First-principles data

Ho$_{3}$CuSnS$_{7}$ (holmium copper tin sulfide) (space group P6$_{3}$, hexagonal)
functional: r2SCAN
remark: signs depend on the cell's orientation
piezoelectric modulus e$_{14}$: 0.09 C/m²
piezoelectric modulus e$_{15}$: 0.18 C/m²
piezoelectric modulus e$_{31}$: 0.05 C/m²
piezoelectric modulus e$_{33}$: -0.78 C/m²

BaAl2O(BO3)2 (space group R32)
functional: r2SCAN
remark: signs depend on the cell's orientation
piezoelectric modulus e$_{11}$: -0.29 C/m²
piezoelectric modulus e$_{14}$: 0.11 C/m²

ZnGe(SO$_{4}$)$_{3}$ (space group R3c, rhombohedral)
functional: r2SCAN
remark: signs depend on the cell's orientation
piezoelectric modulus e$_{15}$: -0.14 C/m²
piezoelectric modulus e$_{22}$: 0.14 C/m²
piezoelectric modulus e$_{31}$: 0.01 C/m²
piezoelectric modulus e$_{33}$: 0.06 C/m²

Ag2HgI4 (space group I-4)
functional: r2SCAN+rVV10 and r2SCAN
remark: signs depend on the cell's orientation
piezoelectric modulus e$_{14}$: 0.33 C/m²
piezoelectric modulus e$_{15}$: 0.04 C/m²
piezoelectric modulus e$_{31}$: 0.01 C/m²
piezoelectric modulus e$_{36}$: 0.31 C/m²

AlVAsO$_{6}$ (space group P4$_{2}$nm, tetragonal)
functional: r2SCAN+U and HSE06
remark: signs depend on the cell's orientation
piezoelectric modulus e$_{15}$: -0.34 C/m²
piezoelectric modulus e$_{31}$: -0.10 C/m²
piezoelectric modulus e$_{33}$: 0.29 C/m²

In$_{2}$AlAsSe$_{3}$ (space group Cm, monoclinic)
functional: r2SCAN+rVV10 and r2SCAN
remark: signs depend on the cell's orientation
piezoelectric modulus e$_{11}$: -0.25 C/m²
piezoelectric modulus e$_{12}$: -0.11 C/m²
piezoelectric modulus e$_{13}$: 0.08 C/m²
piezoelectric modulus e$_{15}$: -0.15 C/m²
piezoelectric modulus e$_{24}$: 0.02 C/m²
piezoelectric modulus e$_{26}$: -0.14 C/m²

Ga$_{4}$SnSe$_{7}$ (gallium tin selenide) (space group Pc, monoclinic)
functional: r2SCAN+rVV10 and r2SCAN
remark: signs depend on the cell's orientation
piezoelectric modulus e$_{11}$: 0.04 C/m²
piezoelectric modulus e$_{12}$: 0.02 C/m²
piezoelectric modulus e$_{13}$: 0.06 C/m²
piezoelectric modulus e$_{15}$: -0.02 C/m²
piezoelectric modulus e$_{24}$: -0.01 C/m²
piezoelectric modulus e$_{26}$: 0.08 C/m²

Ag$_{6}$SeSF$_{2}$ (space group P1, triclinic)
functional: r2SCAN
remark: signs depend on the cell's orientation
piezoelectric modulus e$_{31}$: 0.12 C/m²
piezoelectric modulus e$_{32}$: 0.28 C/m²
piezoelectric modulus e$_{33}$: -0.05 C/m²
piezoelectric modulus e$_{34}$: 0.19 C/m²
piezoelectric modulus e$_{35}$: -0.07 C/m²
piezoelectric modulus e$_{36}$: -0.34 C/m²